Computed values

Formula	Symmetry	System	Functional	Remark	Result
YOF (0001)/CuAlS<sub>2</sub> (101) heterointerface	-	-	r2SCAN+rVV10 with HSE06 band edges	-	valence offset (film less substrate) -2.73 eV; conduction offset (film less substrate) 0.80 eV
Ru1 V2	P-3m1	-	MACE-MPA-0 (machine-learned potential)	-	formation energy -0.29 eV/atom
Ca1 O3 Sn2	Pnma	-	r2SCAN+rVV10	-	electron mass (along a) 0.26 m_e; electron mass (along b) 0.91 m_e; electron mass (along c) 1.0 m_e
GaSiSe3	P-31m	-	HSE06	-	calculated least direct gap 1.98 eV; calculated band gap with spin-orbit coupling 1.57 eV
Lu1 O6 Pu1 Ra2	Fm-3m	-	r2SCAN+U	-	field gradient Vzz (Ra) 0.006 ×10²¹ V/m²; field gradient's asymmetry (Ra) 0.00; field gradient Vzz (Lu) 0.014 ×10²¹ V/m²; field gradient's asymmetry (Lu) 0.00; quadrupole coupling size (Lu) 1.22 MHz; highest NQR line (Lu) 0.261 MHz
Ag1 Cs1 Rb2 S2	Pnnm	-	r2SCAN+rVV10	-	electron density of states mass 0.50 m_e; effective density of conduction states at 300 K 8.9e+18 per cm³; distance to the next conduction band 0.86 eV; hole mass 4.2 m_e; hole density of states mass 13 m_e; effective density of valence states at 300 K 1.1e+21 per cm³
Cu2 Hg1 S1 Se3 Sn1 (1 1 0)	Cm	terminated by a half-occupied layer of Se over Cu	r²SCAN	-	work function 5.57 eV
Ir1 Ru1 W2	P4/mmm	-	PBEsol	without LO-TO splitting	highest zone-center phonon frequency 220 cm-1
As1 Ca1 F5	P2<sub>1</sub>/c	-	HSE06	-	calculated band gap 6.68 eV
EuBr2·6H2O	P321	-	r2SCAN+rVV10 shifted to the HSE06 gap	-	refractive index at long wavelengths 1.58; electronic permittivity 2.50; refractive index at 589 nm 1.60; birefringence at long wavelengths 0.049; birefringence at 589 nm 0.050; onset of direct absorption at 1 per μm 4.32 eV
Cl6 In2 Pb1 Sn1	R3	-	r2SCAN+rVV10	-	distance to the next valence band 0.06 eV
Ba3 Sn3 Zn2	Cmcm	-	r²SCAN	-	electrons per atom (filled shells, Sn 5p) 3.9; band centre from the Fermi level (filled shells, Sn 5p) -2.06 eV
Al1 C1 Cr1 Ta1	P-6m2	-	r²SCAN	-	volume 13.1 Å³/atom
plumboselite (Pb3O2(SeO3))	Cmc21	-	r2SCAN+rVV10 and r2SCAN	-	largest longitudinal e 0.32 C/m²; largest longitudinal d 6.3 pC/N; largest shear d 23.6 pC/N; size of hydrostatic d 5.4 pC/N; largest longitudinal g 30.5 mV m/N; largest thickness coupling k2 0.6 %
Ca1 O5 Ti2	Pbam	Al replacing Ti, 4e Wyckoff site, (x, y, z) = (0, 0, 0.24)	r2SCAN with HSE06 band edges	further charges may be stable	transition level above valence band (0/-1) 1.10 eV; transition level below conduction band (0/-1) 3.19 eV
Co7 Fe1	Fmmm	-	r²SCAN	-	resistivity times mean free path along worst axis 8.79 ×10⁻¹⁶ Ω m²; spin polarisation of current 62 %